Calculated properties

Within r2SCAN, tetragonal Y<sub>2</sub>Ni<sub>4</sub>IrGa<sub>3</sub> [P-4m2] is found to have a cell volume V (Z = 1) of 158.4 Å³.
Within CHGNet 0.3.0 (machine-learned potential), orthorhombic AuZn [Pmma] is found to have a cell volume V of 65.19 Å³ and a number of atoms in the cell of 4.
Within PET-OMat-S (machine-learned potential), rhombohedral Cs<sub>3</sub>Rb<sub>2</sub>CuBiSb [R3m] is found to have a cell volume V (hexagonal axes, Z = 3) of 1076 Å³.
rhombohedral MnSc<sub>2</sub>O [R3m] was studied in r2SCAN, where its cell volume V (hexagonal axes, Z = 3) equals 182.7 Å³.
hexagonal AgAl [P-6m2] was studied in PBE, where its cell volume V (Z = 1) equals 33.86 Å³.
VPd [Pmma] was studied in r2SCAN, where its cell volume V (4 atoms) equals 55.64 Å³ and its volume per atom equals 13.91 Å³.
Within r2SCAN, MgAl2Si2O8 [Cmce] is found to have a cell volume V (52 atoms) of 480.5 Å³.
Within HISS, tetragonal Pd<sub>2</sub>AuZn<sub>3</sub> [P4/mmm] is found to have a cell volume V of 87.94 Å³ and a number of formula units Z of 1.
orthorhombic Cu<sub>2</sub>GeS<sub>3</sub> (copper germanium sulfide) [Imm2] was studied in r2SCAN, where its cell volume V equals 219.4 Å³ and its number of atoms in the cell equals 12.
hexagonal MnNi<sub>6</sub>Sb [P-6m2] was studied in r2SCAN, where its cell volume V (8 atoms) equals 95.68 Å³.
Within r2SCAN+U, CuRuO4 [Pnc2] is found to have a cell volume V of 121.4 Å³ and a number of formula units Z of 2.
V3Te4 [C2/m] was studied in r2SCAN, where its cell volume V (Z = 2) equals 343.3 Å³ and its volume per atom equals 24.52 Å³.